| formula | space group | method | energy above the convex hull [meV per atom] | E_coh per atom [eV atom⁻¹] | DOS at the Fermi level [per eV per atom] | Sommerfeld parameter γ from the bare DOS at E_F [mJ/(mol K²)] | mass density [g/cm³] |
|---|---|---|---|---|---|---|---|
| AsEuGeRu2 | #107 | r2SCAN meta-GGA | 0.0 | 5.03 | 0.62 | 7.35 | 9.04 |